compound; symmetry; method; calculated band gap Eg [eV]; experiment
InSb; P63/mmc; hybrid DFT (HSE06); 0.00; InSb (zincblende, F-43m): band gap 0.18 eV (298 K)